{"compound": "Ti3Sb", "space_group": "#221", "method": "PET-OMAD-S (machine-learned potential)", "unit cell volume (Z = 1) [Å³]": 68.76}
{"compound": "sodium perrhenate", "space_group": "#88", "method": "PET-MAD-S 1.6 (machine-learned potential)", "unit cell volume (Z = 4) [Å³]": 329.0}
{"compound": "cubic double perovskite strontium magnesium tungstate", "method": "PBE", "unit cell volume (40 atoms) [Å³]": 513.9}
{"compound": "MgAl2Te2Se2", "space_group": "#5", "method": "r2SCAN+rVV10", "unit cell volume (Z = 2) [Å³]": 401.4}
{"compound": "Nb3VAu4", "space_group": "#139", "method": "HSE06", "unit cell volume [Å³]": 273.4, "number of formula units Z": 2, "volume per atom [Å³]": 17.09}
{"compound": "Pt5Al3", "space_group": "#55", "method": "PET-OMat-S (machine-learned potential)", "unit cell volume (Z = 2) [Å³]": 237.4}
{"compound": "ordered In0.25Ga0.75N", "space_group": "#8", "method": "r²SCAN", "unit cell volume (16 atoms) [Å³]": 197.9}
{"compound": "Cs2SrMgBi2", "space_group": "#115", "method": "PBEsol", "unit cell volume (6 atoms) [Å³]": 255.6}
{"compound": "IrAl2", "space_group": "#225", "method": "BEEF-vdW", "unit cell volume [Å³]": 205.6, "number of formula units Z": 4, "volume per atom [Å³]": 17.13}
{"compound": "Ga4AlN4Sb", "space_group": "#44", "method": "PET-MAD-S 1.6 (machine-learned potential)", "unit cell volume (20 atoms) [Å³]": 268.8}
{"compound": "In3HfBr7", "space_group": "#8", "method": "r2SCAN+rVV10", "unit cell volume (Z = 2) [Å³]": 759.2}
{"compound": "Ga3Te4", "space_group": "#12", "method": "LDA", "unit cell volume [Å³]": 382.2, "number of formula units Z": 2}
{"compound": "Zr4N3", "space_group": "#139", "method": "r²SCAN", "unit cell volume (Z = 2) [Å³]": 193.9}
{"compound": "Gd2(CN2)NBr", "space_group": "Cmmm", "method": "r²SCAN", "unit cell volume (28 atoms) [Å³]": 464.8, "volume per atom [Å³]": 16.60}
{"compound": "Ru3Au5", "space_group": "#31", "method": "r²SCAN", "unit cell volume [Å³]": 1301, "number of atoms in the cell": 80}
{"compound": "europium oxysulfate", "space_group": "#15", "method": "optB88-vdW", "unit cell volume (Z = 4) [Å³]": 454.3, "volume per atom [Å³]": 12.62}
{"compound": "chalcopyrite copper gallium diselenide", "method": "r2SCANh", "unit cell volume (Z = 4) [Å³]": 348.0}
{"compound": "RbYbCl3", "space_group": "#194", "method": "r2SCAN+rVV10", "unit cell volume [Å³]": 300.1, "number of formula units Z": 2}
{"compound": "cobalt diphosphide", "space_group": "#14", "method": "r²SCAN", "unit cell volume [Å³]": 155.2, "number of atoms in the cell": 12}
{"compound": "MgBeSnPbP4", "space_group": "#39", "method": "r²SCAN", "unit cell volume [Å³]": 733.6, "number of formula units Z": 4}
{"compound": "K3AuSeS", "space_group": "#161", "method": "PBEsol", "unit cell volume (hexagonal axes) [Å³]": 1170, "number of formula units Z": 6}
{"compound": "lanthanum fluoride selenide", "space_group": "#187", "method": "PET-MAD-S 1.6 (machine-learned potential)", "unit cell volume (3 atoms) [Å³]": 64.20, "volume per atom [Å³]": 21.40}
{"compound": "TiFe4Pd", "space_group": "#216", "method": "r²SCAN", "unit cell volume (Z = 4) [Å³]": 315.6, "volume per atom [Å³]": 13.15}
{"compound": "AuAlCl4", "space_group": "R-3m", "method": "PBE+D3(BJ)", "unit cell volume (hexagonal axes, Z = 3) [Å³]": 382.5}